First-principles data

HSE06 hybrid DFT predicts that C28H20CuN6O8S2 in P-1 has a calculated band-gap energy of 2.55 eV.